Computed values

Compound  Symmetry  Functional  Unit cell volume [Å³]  Number of atoms in the cell
gallium germanide Ga5Ge3  C2/m  r2SCAN  3342  160